Simulation summary

[HSEsol] Br3I5Zr4 (Cm, #8): cell volume = 699.4 Å³, number of formula units Z = 2, volume per atom = 29.14 Å³
[r2SCAN] Na2Pt4S5Se (Cm, #8): cell volume = 502.7 Å³, number of formula units Z = 2, volume per atom = 20.95 Å³